monoclinic CaSbO2Cl (space group P21/m) by r2SCAN+rVV10 → modulus of elasticity in shear 24 GPa, E 62 GPa